Calculated properties

r2SCAN+rVV10 run on La2Ni7Al3 (P2/m) finished: volume = 15.1 Å³ per atom
r2SCAN+D4 run on GaGeSe (R-3m) finished: density = 5.07 g/cm³, energy above competing phases = 8 meV/atom